First-principles data

According to r2SCAN+rVV10, orthorhombic tungsten diphosphide (010) grown on tetragonal Cu<sub>2</sub>CdSiTe<sub>4</sub>(001) has a d<sub>min</sub> (film–substrate) of 2.23 Å and an interface dipole potential of 0.616 eV.